Simulation summary

Sc4BS3 [Cmmm, no. 65] | r2SCAN, harmonic | ω_upper/ω_lower of the lowest phonon gap (r2SCAN, 1 if none) 1.15 | zero-point energy (ZPE) calculated with r2SCAN 49.7 meV per atom | r²SCAN-calculated S_vib at 298 K 179.2 J/(mol K)
SnAs2O7 [C2, no. 5] | r2SCAN, harmonic | ω_upper/ω_lower of the lowest phonon gap (r2SCAN, 1 if none) 1.03 | zero-point energy (ZPE) calculated with r2SCAN 77.9 meV per atom | r²SCAN-calculated S_vib at 298 K 189 J/(mol K)